Computed values

Crystal, Symmetry, System, Theory, Remark, Result
Zr4Ir, I4/m, (121) surface, DFT (r2SCAN), -, work function 4.00 eV
Zn2Sn2SbP3, C2, electrons, r2SCAN + SOC, "The undoped crystal's own electrons and holes change the coefficient by 10 μV/K or more up to 10¹⁸ per cm³ at 900 K, and the second set's often at heavier doping and lower temperature too. Those values hang on the gap, and on giving electrons and holes the same relaxation time. r2SCAN usually makes a gap too narrow. HSE06 gives these bands a gap of 1.00 eV", Seebeck coefficient at 900 K (doping 1e+18 per cm³) -413 μV/K; Seebeck coefficient at 900 K (doping 1e+19 per cm³) -325 μV/K; Seebeck coefficient at 900 K (doping 1e+20 per cm³) -196 μV/K; Seebeck coefficient at 900 K (doping 1e+21 per cm³) -112 μV/K
hexagonal Nb4VN5, P63/mmc, "double counting: fixed, bands: r2scan, kelvin: 600", r2SCAN+DMFT at 600 K with a fixed double counting, -, "magnetic ions' share of the states at the poorer edge of the gap by DMFT, taken as 0 if there is no gap or a wide band sets it 0.00 %"
Ca4GeN4, P21/c, "Sm on Ca's site, site 4e at 0.05 0.08 0.38", r2SCAN with HSE06 band edges, 4f levels left out, transition level above valence band (+1/0) 2.43 eV; transition level below conduction band (+1/0) 0.02 eV
monoclinic VFe4Ge, C2/m, -, r2SCAN + SOC, -, "orbital moments (spins along b, V) -0.027 μB"
monoclinic CaLaMgTaO6, Pc, -, DFT (r2SCAN), -, largest Pockels coefficient 3.87 pm/V; largest n3r 32.5 pm/V; largest n3r over the permittivity along the field 1.38 pm/V
Hf3Mo2Zn, Cmmm, -, DFT (r2SCAN), -, absorption of a small sphere in water (400 to 700 nm) 13 μm²/μm³; absorption of a small sphere in water (700 to 1350 nm) 5.3 μm²/μm³
AlSi3C3N, Pmn21, -, hybrid DFT (HSE06), -, volume 10.3 Å³ per atom
Cu4GaTe5, R3m, -, r2SCAN+rVV10, -, states at the Fermi level per eV per atom of its element (Cu 3d) 0.37; states at the Fermi level per eV per atom of its element (Ga 4s) 0.043; states at the Fermi level per eV per atom of its element (Ga 4p) 0.060; states at the Fermi level per eV per atom of its element (Te 5s) 0.015; states at the Fermi level per eV per atom of its element (Te 5p) 0.73
orthorhombic YSc4Se6, Cmcm, -, DFT (r2SCAN), -, states at the Fermi level 0.39 per eV per atom
orthorhombic Ca4Pd, Ibam, -, DFT (r2SCAN), -, permittivity at 633 nm (ε1) -8.6; permittivity at 633 nm (ε2) 3.6
rhombohedral Ti3Nb3Pd2, R32, -, DFT (r2SCAN), -, density 7.944 g/cm³; mean distance to the nearest neighbour 2.620 Å; lattice constant a 7.206 Å; lattice constant c 8.857 Å; mean distance from the Pd site to its 12 nearest neighbours 2.852 Å
orthorhombic Ba2PtZn, Amm2, -, DFT (r2SCAN), -, volume 32.9 Å³ per atom
Pm-3m KMgF3(100) grown on R-3m Al4C3(0001), -, -, r2SCAN+rVV10, -, work of separation 0.806 J/m²; shortest distance across 2.01 Å; interface dipole -0.899 eV
monoclinic ZrSn2PtSe8, C2, "freestanding sheet, 2L", r2SCAN+rVV10, -, cleavage energy 0.29 J/m²
monoclinic Sc3GaTi2O10, P21, -, "Meep, on r2SCAN+U with the gap of HSE06", -, wire-grid extinction ratio at 248 nm 8.2 dB; wire-grid transmittance at 248 nm 73 %
monoclinic K2C2O4·H2O, C2/c, -, DFT (r2SCAN), -, energy above hull 46 meV/atom; cohesive energy 4.77 eV/atom; density 2.20 g/cm³
orthorhombic Ir2PtNi, Cmcm, -, PBEsol+DMFT, -, largest lasting moment of a d shell in the paramagnet 0.160 μB; largest instantaneous moment of a d shell 1.069 μB; mass enhancement of the quasiparticles 1.173
trigonal NaSc2I6, P-31c, -, r2SCAN+rVV10, -, field gradient Vzz (Na) -0.016 ×10²¹ V/m²; field gradient's asymmetry (Na) 0.00; quadrupole coupling size (Na) 0.041 MHz; highest NQR line (Na) 0.020 MHz; field gradient Vzz (I) -17.9 ×10²¹ V/m²; field gradient's asymmetry (I) 0.53
monoclinic Sc3TaNb2C6, C2/m, -, DFT (r2SCAN), -, formation energy -0.77 eV per atom
Na8UO6, R-3, at 300 K, r2SCAN+rVV10, -, cubic forces at classical thermal displacements percent of harmonic 19; four phonon percent of heat carrying phonons scattering 6; tunnelling percent of conductivity 5
tetragonal Nb3Au2, I4/mmm, T = 300 K, DFT (r2SCAN), -, median free path (heat carriers) 24 nm; median speed (heat carriers) 1.8 km/s; median lifetime (heat carriers) 13 ps
monoclinic C5H10Cl2O2, Cc, -, r2SCAN+rVV10, -, energy above hull 173 meV/atom; cohesive energy 4.10 eV/atom; density 1.59 g/cm³
tetragonal SmMnSi, P4/nmm, -, DFT (r2SCAN), -, states at the Fermi level per eV per atom of its element (Sm 5d) 0.32; states at the Fermi level per eV per atom of its element (Mn 3d) 0.32; states at the Fermi level per eV per atom of its element (Si 3p) 0.081
tetragonal zinc silicate (Zn2SiO4), I-42d, -, DFT (r2SCAN), -, mean Bader charge (Zn) 1.37 e; mean Bader charge (Si) 3.31 e; mean Bader charge (O) -1.51 e
cubic Li2NiZnSb2, F-43m, -, RPBE, −0.58 eV and −0.17 eV on other faces, adsorption energy of H by RPBE -0.44 eV
orthorhombic AuSi, Cmcm, -, "the learned potential PET-MAD, at its own relaxed structure and not DFT's", -, "volume in a learned potential, at its own relaxed structure 19.45 Å³ per atom; formation energy in a learned potential, at its own relaxed structures 0.095 eV per atom; energy above rivals in a learned potential, at its own relaxed structures 97 meV per atom"
tetragonal La4Zn, I4/mmm, -, DFT (PBEsol), -, volume 30.5 Å³ per atom
orthorhombic C10H8Br2CdN2, Pban, -, r2SCAN+rVV10, -, bulk modulus 21 GPa
Ta2CTe2, P-3m1, -, hybrid DFT (HSE06), -, theoretical band gap with spin-orbit coupling 0.00 eV
monoclinic Pb2Ge3C, Cm, -, AM05, doubtful: it includes the strain energy of another functional's geometry, formation energy 0.61 eV per atom
orthorhombic tin monotelluride (SnTe), Pnma, "(1 0 1) surface plane, Sn-terminated, with Sn beneath", r2SCAN+rVV10, -, tensile surface stress averaged over directions 0.6 N/m